Calculated properties

r2SCAN+rVV10 run on monoclinic BaScTe3 (space group C2/m, no. 12) finished: electron effective mass mn* (density of states) = 1.6 mₑ, effective density of states in the conduction band at 300 K = 5.1e+19 cm⁻³, E_CB2 − E_CB1 = 0.17 eV, hole effective mass = 0.88 mₑ, DOS effective mass m*_DOS (holes) = 2.3 mₑ, effective valence band density of states (300 K) = 8.5e+19 cm⁻³
DFT (r2SCAN) run on cubic WFe4Pt (space group F-43m, no. 216) finished: modulus of rigidity = 100 GPa, Young's modulus of elasticity = 258 GPa, Poisson's ratio = 0.29, crystallographic density Dx = 13.2 g/cm^3, modulus of hydrostatic compression = 205 GPa, elastic anisotropy index Aᵁ = 0.55
hybrid DFT (HSE06) run on orthorhombic Ag2S (space group Cmcm, no. 63) finished: net spin moment = 0.00 μB per atom
hybrid DFT (HSE06) run on tetragonal Cs2SrSnO4 (space group I-4, no. 82) finished: computed minimum direct band gap = 4.22 eV, crystallographic density Dx = 4.66 g/cm^3, signed distance to the hull of all other phases (positive above) = 31 meV atom⁻¹